Calculated properties

tribarium tungstate (Ba3WO6) (space group P-1, triclinic) | r2SCAN meta-GGA | mean polar LO phonon energy 58 meV
AsHgP (space group I2_12_12_1, orthorhombic) | PET-OMAD-S (machine-learned potential) | formation energy per atom 0.06 eV/atom